compound & space group & case & experiment & functional & result \\
\hline
IrF4 & Fdd2, orthorhombic & - & - & DFT (r2SCAN) & percent change of axes for 1 percent of volume (a) 0.13; percent change of axes for 1 percent of volume (b) -0.02; percent change of axes for 1 percent of volume (c) 0.89 \\
Ca3Ga2P4 & Pnnm, orthorhombic & - & Ca3Ga2P4 (monoclinic, C2/c): density = 3.174 g/cm³ (single crystal, 200 K, X-ray density) & DFT (r2SCAN) & energy above hull 0.0 meV/atom; cohesive energy 3.88 eV/atom; density 3.21 g/cm³ \\
LiPa3U3S8 & R-3m, rhombohedral & - & - & hybrid DFT (HSE06) & theoretical band gap 0.00 eV \\
Sc2InTe & P63/mmc & - & - & DFT-PBEsol & lowest optical phonon at the zone centre (negative if imaginary) 62.64 cm⁻¹ \\
TaPd2Au & Pmmm & - & - & DFT (r2SCAN) & wavelength (dip in reflectance) 700 nm; reflectance (dip in reflectance) 49 % \\
CaWON2 & P1, triclinic & - & - & HSE06 + SOC & undoped Seebeck coefficient (best conducting, 900 K) -268 μV/K; undoped Seebeck coefficient (second, 900 K) -664 μV/K; undoped Seebeck coefficient (third, 900 K) 890 μV/K \\
RhAu3Cu4 & I4/mmm, tetragonal & - & - & DFT-PBEsol & density of states within about 0.2 eV of the Fermi level 0.370 states/eV per atom; shear modulus (Hill average) 51.22 GPa; Young's modulus (Hill average) 140.6 GPa; elastic constant C11 257.5 GPa; elastic constant C12 127.5 GPa; elastic constant C13 174.2 GPa \\
RbGa2Al5O2N6 & Cmc2_1, orthorhombic & (010) surface plane & - & r2SCAN+rVV10 & surface semilocal electron affinity -2.32 eV; surface semilocal ionisation energy 1.22 eV \\